Calculated properties

When CsAgTe [P6_3/mmc] is calculated with r2SCAN, the unit cell volume (6 atoms) is 227.0 Å³.

We ran r2SCAN on KCuZnTe2 [I-4m2] and found that its unit cell volume (10 atoms) is 272.9 Å³.

When KNb3Mo2O14 [R-3m] is calculated with HSE06, the unit cell volume (hexagonal axes, 60 atoms) is 1039 Å³.

When PbSn5Se6 [C2/m] is calculated with r2SCAN, the unit cell volume is 661.7 Å³, the number of formula units Z is 2 and the volume per atom is 27.57 Å³.

We ran vdW-DF3-opt2 on face-centered cubic gold and found that its unit cell volume (4 atoms) is 70.00 Å³.

We ran PBE+U on Co2AgF6 [P4_2/mnm] and found that its unit cell volume (18 atoms) is 234.5 Å³.

When Sr4NbSb3O14 [Cm] is calculated with r2SCAN, the unit cell volume is 617.9 Å³ and the number of atoms in the cell is 44.

When Ca6Ta7N14 [P6_3/m] is calculated with r2SCAN, the unit cell volume (54 atoms) is 664.7 Å³ and the volume per atom is 12.31 Å³.